## monoclinic Sc4Se3S2 (C2/m)
r2SCAN results
intensity reflection coefficient at 450 nm: 24 %
intensity reflection coefficient at 550 nm: 14 %
intensity reflection coefficient at 633 nm: 10 %
intensity reflection coefficient at 650 nm: 9 %

## Ca2Rh3Sb (R-3m)
r2SCAN results
intensity reflection coefficient at 450 nm: 52 %
intensity reflection coefficient at 550 nm: 60 %
intensity reflection coefficient at 633 nm: 65 %
intensity reflection coefficient at 650 nm: 66 %